Simulation summary

| compound | space group | method | result |
|---|---|---|---|
| LaNi4Cu | P-6m2 | r2SCAN meta-GGA | volume of the unit cell (Z = 1) 85.26 Å³ |
| 1T-germanium diiodide | - | DFT (PBE) | volume of the unit cell (3 atoms) 124.7 Å³ |
| InAl3P2SbAs | Amm2 | PET-MAD-S 1.6 (machine-learned potential) | volume of the unit cell 390.6 Å³; number of formula units Z 2 |
| rock-salt hafnium nitride | - | rVV10 | volume of the unit cell 96.08 Å³; number of formula units Z 4 |
| ZrPd2P2 | P-3m1 | DFT (PBEsol) | volume of the unit cell 80.65 Å³; number of formula units Z 1; volume per atom 16.13 Å³ |
| zinc-blende ZnS | F-43m | DFT (PBEsol) | volume of the unit cell (Z = 4) 153.9 Å³; volume per atom 19.24 Å³ |
| V2MoO5 | C2/c | r2SCAN+U | volume of the unit cell (32 atoms) 350.7 Å³ |
| Na2Be2GeSe | Pmm2 | r2SCAN+rVV10 | volume of the unit cell 117.0 Å³; number of formula units Z 1; volume per atom 19.50 Å³ |
| Ru2NiGa3 | P4/mmm | PET-OMat-S (machine-learned potential) | volume of the unit cell 80.69 Å³; number of formula units Z 1; volume per atom 13.45 Å³ |
| Ra2SrMoO6 | I4/m | r2SCAN meta-GGA | volume of the unit cell (Z = 2) 326.2 Å³ |
| Sc2GeSnO7 | Cm | MACE-MPA-0 (machine-learned potential) | volume of the unit cell (22 atoms) 303.8 Å³; volume per atom 13.81 Å³ |
| Sb4Ga3BN8 | Pm | DFT (PBE) | volume of the unit cell (16 atoms) 263.5 Å³; volume per atom 16.47 Å³ |